Calculated properties

orthorhombic Ag2 Ge4 O9 (Pca21); vdW-DF-cx; calculated minimum direct band gap 0.506 eV
rhombohedral Pb1 S2 Sn1 (R-3m), (0001) in-plane biaxial strain of +0.5%; DFT-r2SCAN (remark: doubtful: the gap is so narrow that the bands may be crossed or inverted); calculated minimum direct band gap 0.110 eV